| Formula | Space group | Method | Result |
|---|---|---|---|
| intermetallic La12V6Sn | R-3 | r2SCAN meta-GGA | conventional cell volume (hexagonal axes) 1729 Å³; number of atoms in the cell 57; volume per atom 30.33 Å³ |
| PdGeO4 | Cmmm | r2SCAN meta-GGA | conventional cell volume 120.0 Å³; number of formula units Z 2 |
| CuIn5S8 | C2 | r2SCAN+rVV10 | conventional cell volume (Z = 2) 679.6 Å³ |
| Cu2Al2SSe3 | C2 | HSE06 hybrid DFT | conventional cell volume 337.0 Å³; number of formula units Z 2 |